| Formula | Space group | Case | Theory | Remark | Result |
|---|---|---|---|---|---|
| BaSrF4 | I41/amd | at 300 K | r²SCAN | - | lattice thermal conductivity along the a axis 4.6 W/m·K; lattice thermal conductivity κl in the b direction 4.6 W/m·K; κ_lat (c axis) 4.9 W/m·K |
| Pb4O2TeSe | Amm2 | - | WC | - | electron effective mass m* 0.40 m_e |
| Pn-3m SiC2N4(100), distorted by relaxation, on P-6m2 WN(10-10) | - | - | r²SCAN+rVV10 | this method missed its lab check | bulk ε∞,zz of the film material (z along the film normal) 2.49 |
| Ag2GeF8 | C2/m, #12 | - | r²SCAN+rVV10 | - | crystal density 5.18 g/cc |